First-principles data

With PBEsol, we obtain for HfTi<sub>3</sub>Sn<sub>2</sub> (Amm2, #38) a volume of the conventional unit cell of 223.9 Å³ and a number of atoms in the cell of 12.